DFT results

PBE+D3(BJ) run on Sn2Ge5Si [Pm] finished: cell volume V = 409.9 Å³, number of formula units Z = 2, volume per atom = 25.62 Å³
r2SCAN run on In₈PdLa₂ [P4/mmm, No. 123] finished: cell volume V (Z = 1) = 280.8 Å³